First-principles data

## In2PdLa (Cmcm, orthorhombic)
r²SCAN results
unit cell volume (Z = 4): 381.4 Å³

## BiSr (Cmcm, orthorhombic)
GGA-PBE results
unit cell volume (8 atoms): 302.5 Å³
volume per atom: 37.82 Å³